monoclinic Ba2CaCr2F14 [P2/c] by hybrid DFT (HSE06) -> calculated min. direct gap 2.98 eV
monoclinic Rb3YBi2S6 [C2/m] by hybrid DFT (HSE06) -> calculated bandgap energy 2.75 eV
Y5Bi4S [I4/m] by r2SCAN+rVV10 -> electric field gradient V_zz at Bi -1.74 ×10²¹ V/m², EFG asymmetry parameter η at the Bi site 0.20, modulus of the bismuth nuclear quadrupole coupling e²Qq/h 17.7 MHz, max. NQR freq. (Bi) 2.94 MHz, electric field gradient V_zz at S 1.13 ×10²¹ V/m², EFG asymmetry parameter η at the S site 0.00
orthorhombic Ag2PbGeS4 [Ama2] by r2SCAN+SOC (remark: The undoped crystal's own electrons and holes change the coefficient by 10 μV/K or more up to 10¹⁸ per cm³ at 900 K, and the second set's often at heavier doping and lower temperature too. Those values hang on the gap, and on giving electrons and holes the same relaxation time. r2SCAN usually makes a gap too narrow) -> Seebeck coefficient S (undoped, DOS scattering, 900 K) -36 uV/K
cubic K3CrF6 [Fm-3m] by r2SCAN+U (remark: has imaginary modes) -> minimum phonon frequency (negative if imaginary) -93 cm^-1, largest phonon frequency in the Brillouin zone 612 cm^-1, highest zone-center longitudinal optical phonon frequency 611 cm^-1
(011)-oriented orthorhombic Y4MgZn3 surface [Pmmm], outermost layer YZn, subsurface YZn and YZn and, on the other side, outermost layer YMg, subsurface YZn by DFT (r2SCAN) -> averaged surface energy E_surf 1.23 J/m2, mean direction-averaged surface stress (tensile positive) 0.9 N/m
(101)-oriented monoclinic NaSr2Y2AsS4 surface [C2/m] by DFT (r2SCAN) -> specific surface energy 0.54 J/m2
cubic Cs2CaVCl6 [Fm-3m] by hybrid DFT (HSE06) -> largest magnitude of the magnetisation integrated over one V-centred atomic sphere 2.51 μB